DFT results

When W7Mo (space group R-3m) is calculated with DFT-r2SCAN, the conventional cell volume (hexagonal axes) is 762.2 Å³ and the number of formula units Z is 6.
When CuZnTe2 (space group #156) is calculated with DFT-r2SCAN, the conventional cell volume is 106.6 Å³, the number of formula units Z is 1 and the volume per atom is 26.65 Å³.
We ran DFT-r2SCAN on LuScTl2Se4 (space group #10) and found that its conventional cell volume is 217.2 Å³, its number of formula units Z is 1 and its volume per atom is 27.15 Å³.
When Cu4GeS4 (space group P21/c) is calculated with r2SCAN+rVV10, the conventional cell volume is 1232 Å³ and the number of formula units Z is 8.
When CdBiO2I (space group #107) is calculated with DFT-r2SCAN, the conventional cell volume (10 atoms) is 209.8 Å³.
When delta′-NbN is calculated with DFT-PBE, the conventional cell volume (4 atoms) is 42.99 Å³.
We ran DFT-PBE on SnO2 (space group P3121) and found that its conventional cell volume is 153.6 Å³, its number of atoms in the cell is 9 and its volume per atom is 17.06 Å³.
We ran DFT-r2SCAN on Ba2In3Ga (space group #8) and found that its conventional cell volume is 371.9 Å³ and its number of formula units Z is 2.